LaPd4In2Al (R-3m) / DFT-r2SCAN / B0: 102 GPa